DFT results

Crystal; Symmetry; Case; Functional; Remark; Result
barium cuprate; Cmcm; -; r2SCAN+U; -; total magnetic moment per atom 0.00 μB per atom
Fe5VTa4; P4/mmm; -; r2SCAN; doubtful; "crystallographic density D_x 12.45 g/cm^3; average nearest-neighbour interatomic distance 2.620 angstrom; cell length a 3.037 angstrom; unit-cell edge length c 15.24 angstrom; average first-shell bond length around the Fe site 2.722 angstrom"
CuIr6Fe; P4/mmm; ε_[110] = -1.2%, uniaxial; r2SCAN; -; total magnetic moment per atom 0.59 μB per atom
BeMgO2; R-3m; -; HSE06; -; theoretical direct gap E_g^dir 5.23 eV